Calculations on In4SbAs3 [I-42m] with r²SCAN+rVV10 yield a calculated density of 5.64 g/cm³, a decomposition energy ΔE_d (compound minus competing phases) of 12 meV atom⁻¹ and an atomization energy per atom of 3.13 eV atom⁻¹.

With DFT (r2SCAN), we obtain for rhombohedral NiGeTeO6 [R3, #146] a calculated density of 6.16 g/cm³, a decomposition energy ΔE_d (compound minus competing phases) of 133 meV atom⁻¹ and an atomization energy per atom of 4.31 eV atom⁻¹.

Calculations on LiMg2Si [Fm-3m] with DFT (PBE) yield a calculated density of 1.92 g/cm³, a decomposition energy ΔE_d (compound minus competing phases) of 145 meV atom⁻¹, an atomization energy per atom of 2.33 eV atom⁻¹ and a density of states at the Fermi energy of 0.50 per eV per atom.

With r²SCAN+rVV10, we obtain for GeTe [Pnma] a calculated density of 5.85 g/cm³ and an atomization energy per atom of 3.28 eV atom⁻¹. In experiments on GeTe (R3m), the density is 6.19 g/cm³ (298 K) and the cohesive energy is 589 kJ/mol (heats of formation).